Simulation summary

1. wurtzite boron phosphide (P63mc): revPBE+D3(BJ) conventional cell volume (4 atoms) 44.39 Å³
2. CdZrN2 (R-3m): vdW-DF-cx cell volume V (hexagonal axes) 152.8 Å³, number of formula units Z 3, volume per atom 12.74 Å³
3. rhombohedral MgCoZr(PO4)3 (R3c): r2SCAN+U cell volume V (hexagonal axes) 1362 Å³, number of formula units Z 6, volume per atom 12.61 Å³
4. orthorhombic AgHSe (Aem2): HSE06+D3(BJ) (remark: doubtful: it relaxed to a cell whose proportions differ from the given one's by over 8%) cell volume V (12 atoms) 235.5 Å³, volume per atom 19.62 Å³
5. orthorhombic CaCo4O5 (Pbcn): r2SCAN+U unit cell volume 510.8 Å³, number of atoms in the cell 40
6. trigonal V3MoS5Se3 (P3m1): r2SCAN+D3(BJ) volume of the conventional unit cell (12 atoms) 222.9 Å³, volume per atom 18.58 Å³
7. orthorhombic MnFeNi2 (Pmmm): SevenNet-l3i5 (machine-learned potential) (remark: not the ground state) cell volume V (4 atoms) 45.06 Å³
8. orthorhombic VCr2C (Cmcm): r2SCAN meta-GGA cell volume V 157.8 Å³, number of formula units Z 4, volume per atom 9.860 Å³